First-principles data

Al2SbP (space group P-4m2) was studied in r2SCAN+rVV10 (remark: no self-trapped carrier was found), where its STH binding energy equals 0.00 eV.